First-principles data

Formula  Symmetry  Case  Theory  Remark  Result
Mg5SSeTe3  R3m  under uniaxial strain of +2.4% in the [1-100] direction, other dimensions fixed  GGA-PBEsol  -  calculated band gap 1.51 eV
Sn substituting for Ga at the Pt(311)/GaN(10-10) interface  -  2.02×10¹⁴ atoms/cm²  r2SCAN meta-GGA  a lone dopant may differ; an idealized interface; this method failed its lab check on Si and Ge  change in n-type Schottky barrier height (doped − undoped) -0.26 eV
Rb3NaCr2O8  P-3m1  -  r2SCAN meta-GGA  -  formation enthalpy -2.14 eV atom⁻¹
KNaLiP7  Pbca  -  r2SCAN meta-GGA  -  formation enthalpy -0.44 eV atom⁻¹
Ti2Mn2C3  C2/m  -  r2SCAN meta-GGA  -  orbital-resolved DOS at EF for Ti 3d (eV⁻¹ per Ti atom) 0.11; orbital-resolved DOS at EF for Mn 3d (eV⁻¹ per Mn atom) 0.11; orbital-resolved DOS at EF for C 2p (eV⁻¹ per C atom) 0.019
benitoite-type BaSi4O9  -  H_i defect, in the growth limit that most favours this defect  r²SCAN with HSE06 band edges  -  formation energy in the +1 charge state with the Fermi level at the valence band maximum -1.57 eV; formation energy in the 0 charge state with the Fermi level at the valence band maximum 2.97 eV; formation energy in the -1 charge state with the Fermi level at the valence band maximum 6.61 eV
orthorhombic MgSiN2(100) with an orthorhombic NiSi(011) overlayer  -  -  r²SCAN+rVV10  this method failed a lab check: work of separation  work of separation per unit area 2.79 J/m2
trigonal Sc2C(01-11) with a tetragonal Ni3P(101) overlayer  -  -  r²SCAN+rVV10  -  work of separation per unit area 3.35 J/m2; minimum atom–atom distance between film and substrate 1.80 Å; contact potential 1.88 eV
HfIr3B4  P63/m  holes  r²SCAN + SOC  The undoped crystal's own electrons and holes change the coefficient by 10 μV/K or more up to 10²¹ per cm³ at 300 K, up to 10²¹ at 600 K and up to 10²¹ at 900 K, and the second set's often at heavier doping and lower temperature too. Those values, of which some even have their sign reversed, hang on the overlap, and on giving electrons and holes the same relaxation time. r2SCAN can close a real gap. HSE06 gives these bands no gap  Seebeck coefficient S at T = 300 K and doping concentration 1e+18 cm⁻³ 0 uV/K; Seebeck coefficient S at T = 300 K and doping concentration 1e+19 cm⁻³ 0 uV/K; Seebeck coefficient S at T = 300 K and doping concentration 1e+20 cm⁻³ 0 uV/K; Seebeck coefficient S at T = 300 K and doping concentration 1e+21 cm⁻³ -7 uV/K
Lu3Ga5O12  Ia-3d  Mn on Ga's site, site 24d at 0.38 0 0.25  r²SCAN with HSE06 band edges  -  (+2/+3) triple donor level below the conduction band 4.84 eV; (+1/+2) double donor level above the valence band 1.91 eV; (+1/+2) double donor level below the conduction band 3.29 eV; (0/+1) donor level above the valence band 2.62 eV; (0/+1) donor level below the conduction band 2.58 eV
hexagonal Hf(0001) with a hexagonal Ti2InN(0001) overlayer  -  -  r²SCAN+rVV10  -  work of separation per unit area 4.41 J/m2; minimum atom–atom distance between film and substrate 3.11 Å; contact potential 0.318 eV
Ba2TeSe  R-3m  negative charge carriers (e⁻)  r²SCAN + SOC  -  Seebeck coefficient S at T = 300 K and doping concentration 1e+18 cm⁻³ -494 uV/K; Seebeck coefficient S at T = 300 K and doping concentration 1e+19 cm⁻³ -298 uV/K; Seebeck coefficient S at T = 300 K and doping concentration 1e+20 cm⁻³ -124 uV/K; Seebeck coefficient S at T = 300 K and doping concentration 1e+21 cm⁻³ -31 uV/K